Computed values

HSE06 predicts that ordered Al0.5Ga1.5NAs in P3m1 has a mean density of states in a window of roughly ±0.2 eV centred on EF of 0.050 states/eV per atom.
r²SCAN+rVV10 shifted to the HSE06 gap gives C24H22O12P4Rb2 in P-1 a static refractive index n(0) of 1.80, an ion-clamped dielectric constant of 3.26, a refractive index at a wavelength of 589 nm of 1.87, a static electronic birefringence of 0.359, a Δn at 589 nm of 0.456 and an Abbe number Vd of 15.
r2SCAN predicts that Nb1 O12 P3 Zr1 in R3c has an energy separation between the two highest valence bands of 0.00 eV.
PBEsol gives C1 Ge3 Pb1 Si3 in R3m a formation energy of 0.31 eV atom⁻¹.
GW (G0W0@HSE06) gives Al1 La4 O12 Y3 in P-1 (-2.4% biaxial strain in the (100) plane) a calculated smallest valence-to-conduction band gap at the same k-point of 6.887 eV.
r2SCAN predicts that Ca2 Pt1 Rh3 in R-3m (remark: metallic, and in good metals electrons carry most of the heat) has an electron thermal conductivity ke at room temperature (WF law) of 31 W/mK, a ratio of bulk to shear moduli (K/G) of 2.21, a longitudinal wave velocity of 5.00 km/s, a transverse elastic wave velocity vt of 2.65 km/s, an average sound velocity of 2.96 km/s, a T_Debye of 338 K and a minimum lattice thermal conductivity κ_min of 0.84 W/mK.
r²SCAN+D3(BJ)-ATM predicts that Lu4 O4 Se3 in Amm2 has a formation energy of -3.07 eV atom⁻¹.
PBEsol gives P1 Pb1 Sr1 in P4/nmm (at 1.5 GPa) (remark: without LO-TO splitting) a maximum zone-center phonon frequency (no LO-TO splitting) of 326 1/cm.